Q: What does r2SCAN give for intermetallic CoNi$_{6}$Cu (space group P4/mmm)?
A: The volume is 11 Å³/atom.

Q: What does r2SCAN+rVV10 give for Fr$_{2}$MoO$_{2}$S$_{2}$ (space group C2/c)?
A: The energy above hull is 0.0 meV/atom, the density is 5.23 g/cm³ and the formation energy with spin-orbit coupling is -1.720 eV/atom.

Task: estimate the r2SCAN + spin-orbit coupling result for electrons in the conduction band of ZnSnAsP (space group R3m) (remark: The undoped crystal's own electrons and holes change the coefficient by 10 μV/K or more up to 10¹⁸ per cm³ at 600 K and up to 10¹⁹ at 900 K, and the second set's often at heavier doping and lower temperature too. Those values hang on the gap, and on giving electrons and holes the same relaxation time. r2SCAN usually makes a gap too narrow. HSE06 gives these bands a gap of 0.57 eV).
Answer: Seebeck coefficient at 600 K (doping 1e+18 per cm³) -215 μV/K, Seebeck coefficient at 600 K (doping 1e+19 per cm³) -222 μV/K and Seebeck coefficient at 600 K (doping 1e+20 per cm³) -141 μV/K

Task: estimate the r2SCAN shifted to the HSE06 gap + spin-orbit coupling result for Cs$_{2}$Po (space group Fm$\bar{3}$m).
Answer: refractive index at long wavelengths 2.02, electronic permittivity 4.07, refractive index at 589 nm 2.37, onset of direct absorption at 1 per μm 2.11 eV, calculated onset above band gap 0.46 eV and onset of direct absorption at 10 per μm 2.75 eV

Q: What does r2SCAN+rVV10 with HSE06 band edges give for P-421m BaS3(001) on P-4m2 HgCdTe2(100) [zincblende (110)]?
A: The valence offset (film less substrate) is -1.52 eV and the conduction offset (film less substrate) is 0.502 eV.

Q: What does r2SCAN+U give for copper hafnium fluoride (CuHfF$_{6}$) (space group C2/m)?
A: The formation energy is -3.2 eV/atom.

Task: estimate the HSE06 result for TmAuGe (space group P63mc).
Answer: calculated band gap 0.0 eV

Task: estimate the r2SCAN+U result for Ce$_{2}$PuO$_{4}$Se (space group P4/mmm).
Answer: formation energy -3.5 eV/atom

Q: What does r2SCAN give for scandium hafnium zirconium oxide (Sc$_{2}$HfZrO) (space group P4/mmm)?
A: The states at the Fermi level is 0.82 per eV per atom.

Task: estimate the r2SCAN result for Bi$_{12}$O$_{16}$F$_{5}$ (space group P$\bar{1}$).
Answer: magnetic moment 0.0 μB/atom

Q: What does r2SCAN+DMFT at 600 K with a fixed double counting give for NdFe6Ga6 (space group Immm, #71) (remark: 4f levels left out)?
A: The daylight transmittance of a metal's 10 nm film by DMFT is 22 %, the paramagnet's gap in DMFT's optics is 0.0 eV, the weight of the conductivity under 0.5 eV by DMFT, as a share of the bands' is 67 %, the absorption coefficient at 5000 nm by DMFT is 25.4 per μm, the reflectance at 5000 nm by DMFT is 81 % and the solar absorptance of a flat surface by DMFT is 42 %.

Task: estimate the HSE06 + spin-orbit coupling result for intermetallic SrCaMg$_{2}$Sn$_{2}$ (space group P3m1).
Answer: undoped conductivity over relaxation time (a, 300 K) 36 ×10¹⁸ per Ω m s, undoped conductivity over relaxation time (a, 600 K) 38 ×10¹⁸ per Ω m s, undoped conductivity over relaxation time (a, 900 K) 42 ×10¹⁸ per Ω m s, undoped conductivity over relaxation time (c, 300 K) 28 ×10¹⁸ per Ω m s, undoped conductivity over relaxation time (c, 600 K) 29 ×10¹⁸ per Ω m s and undoped conductivity over relaxation time (c, 900 K) 31 ×10¹⁸ per Ω m s

Task: estimate the r2SCAN result for rubidium copper titanium sulfide (Rb$_{2}$Cu$_{2}$TiS$_{4}$) (space group P4$_{2}$/mcm).
Answer: rms displacement at 298 K (Rb, c) 0.138 Å, rms displacement at 298 K (Rb, perpendicular to c) 0.136 Å, rms displacement at 298 K (Cu, c) 0.134 Å, rms displacement at 298 K (Cu, perpendicular to c) 0.113 Å, rms displacement at 298 K (Ti, c) 0.097 Å and rms displacement at 298 K (Ti, perpendicular to c) 0.082 Å

Task: estimate the r2SCAN+rVV10 result for Hg3AsSe4I (space group P63mc).
Answer: energy above hull 0.0 meV/atom, cohesive energy 2.20 eV/atom, density 7.16 g/cm³ and formation energy with spin-orbit coupling -0.259 eV/atom

Q: What does r2SCAN+U give for tetratitanium heptoxide (space group C2/m)?
A: The hole mass (at 10° from [101]) is 3.3 m_e, the hole mass (along b) is 12 m_e and the hole mass (at 2° from [10−1]) is 32 m_e.

Task: estimate the r2SCAN+rVV10 result for C$_{12}$N$_{2}$F$_{10}$ (space group C2/c).
Answer: hole mass (along b) 37 m_e

Task: estimate the r2SCAN result for In$_{2}$O$_{3}$-doped ZnO glass (18.3 mol% In$_{2}$O$_{3}$) (remark: a learned potential made the glass).
Answer: static dielectric constant 12.886

Q: What does r2SCAN give for titanium vanadium molybdenum carbide (Ti$_{3}$VMoC$_{5}$) (space group Cm)?
A: The volume is 10 Å³/atom.

Q: What does r2SCAN give for barium palladium silicide (BaPdSi) (space group P2$_{1}$3)?
A: The reflectance (450 nm) is 49 %, the reflectance (550 nm) is 52 %, the reflectance (633 nm) is 48 % and the reflectance (650 nm) is 47 %.

Task: estimate the r2SCAN result for tetrataenite (FeNi).
Answer: magnetisation 1.84 T and spin polarisation at Fermi level -55 %
Experimentally, FeNi (Fm-3m) has a saturation magnetisation of 1.6 T (nominal composition, typical value).

Task: estimate the r2SCAN result for intermetallic Ca$_{8}$Mg (space group I4/mmm).
Answer: mean Bader basin volume (Ca) 36.3 Å³ and mean Bader basin volume (Mg) 71.0 Å³

Task: estimate the HSE06 result for potassium hexaboride (space group Pm$\bar{3}$m).
Answer: formation energy 0.0 eV/atom

Task: estimate the HSE06 result for Al substituting for Mg in ordered Mg$_{0.5}$Cd$_{0.5}$Se (space group P3m1).
Answer: transition level above valence band (+1/0) 2.33 eV and transition level below conduction band (+1/0) 0.04 eV

Q: What does r2SCAN give for intermetallic VCrGa (space group I4mm)?
A: The quadrupole coupling size (Cr) is 14.7 MHz, the highest NQR line (Cr) is 7.35 MHz, the field gradient Vzz (Ga) is -6.47 ×10²¹ V/m², the field gradient's asymmetry (Ga) is 0.00, the quadrupole coupling size (Ga) is 26.8 MHz and the highest NQR line (Ga) is 13.4 MHz.